CsSnF<sub>3</sub> (cesium tin fluoride) (R3c, No. 161)
functional: r²SCAN
unit cell volume (hexagonal axes): 699.0 Å³
number of formula units Z: 6
volume per atom: 23.30 Å³

Ta-Mo-Co-Pt compound TaMoCoPt (P-1, No. 2)
functional: r²SCAN
unit cell volume: 57.97 Å³
number of formula units Z: 1
volume per atom: 14.49 Å³

Zr<sub>2</sub>NbTe<sub>6</sub> (zirconium niobium telluride) (C2/m, No. 12)
functional: r²SCAN+rVV10
cell volume V (18 atoms): 546.3 Å³
volume per atom: 30.35 Å³

ScAgGe (Pnma)
functional: r²SCAN
conventional cell volume: 221.0 Å³
number of atoms in the cell: 12
volume per atom: 18.42 Å³

ThSi2 (P6/mmm)
functional: revTPSS
unit cell volume (Z = 1): 59.91 Å³

Li2PdAg (I4/mmm)
functional: GGA-PBE
unit-cell volume (8 atoms): 117.8 Å³
volume per atom: 14.72 Å³

Cu<sub>6</sub>Si (copper silicide) (R-3m, No. 166)
functional: r²SCAN
cell volume V (hexagonal axes, Z = 3): 243.1 Å³

NbRhP (Pnma)
functional: GGA-PBEsol
unit cell volume: 167.1 Å³
number of formula units Z: 4

B19 MgCd
functional: r²SCAN+rVV10
cell volume (4 atoms): 82.32 Å³

Zr<sub>7</sub>NbN<sub>8</sub> (zirconium niobium nitride) (Fm-3m, No. 225)
functional: r²SCAN
unit-cell volume: 761.0 Å³
number of formula units Z: 4

ScTiMn2 (P4/mmm)
functional: PET-OMat-S (machine-learned potential)
unit cell volume (4 atoms): 60.86 Å³

K<sub>2</sub>Na<sub>2</sub>SeTe (P4mm, No. 99)
functional: MS-PBEl
conventional cell volume: 200.4 Å³
number of atoms in the cell: 6

LiV<sub>4</sub>OF<sub>15</sub> (Amm2, No. 38)
functional: r²SCAN+U+rVV10
unit-cell volume (Z = 2): 469.6 Å³

Lu<sub>4</sub>Te<sub>3</sub>SO<sub>3</sub> (C2, No. 5)
functional: r²SCAN
unit-cell volume (22 atoms): 470.4 Å³

RbErBeF<sub>6</sub> (rubidium erbium beryllium fluoride) (P2<sub>1</sub>/m, No. 11)
functional: r²SCAN
unit cell volume (18 atoms): 241.2 Å³

BaGa<sub>2</sub>TiO<sub>6</sub> (barium gallium titanium oxide) (C2/c, No. 15)
functional: r²SCAN
volume of the unit cell (Z = 4): 624.4 Å³